| Formula | Space group | Method | Result |
|---|---|---|---|
| NiCoO₃ | R3̄, #148 | r²SCAN+U | volume of the unit cell (hexagonal axes) 265.8 Å³; number of atoms in the cell 30; volume per atom 8.860 Å³ |
| AgCuS | Pnma, #62 | DFT-PBEsol | volume of the conventional unit cell (12 atoms) 203.8 Å³; volume per atom 16.99 Å³ |
| In₄TeSeS₂ | P3m1, #156 | PET-MAD-S 1.6+D3(BJ) (machine-learned potential) | unit cell volume 232.2 Å³; number of atoms in the cell 8; volume per atom 29.02 Å³ |
| FeCrCl₄ | P1̄, #2 | r²SCAN+U | cell volume 141.0 Å³; number of formula units Z 1 |
| ZrNb₃ | P4/nmm, #129 | DFT-PBEsol | unit cell volume (Z = 2) 149.2 Å³ |
| Hg₂Cu₃S₃Te₂ | R3m, #160 | r²SCAN+D3(BJ)-ATM | unit cell volume (hexagonal axes, Z = 3) 680.4 Å³; volume per atom 22.68 Å³ |
| MnPdPt2O6 | Cmmm | PBE+U | volume of the conventional unit cell (Z = 2) 234.6 Å³ |
| CdGaNO | Pca21 | DFT (r2SCAN) | unit-cell volume (16 atoms) 214.7 Å³ |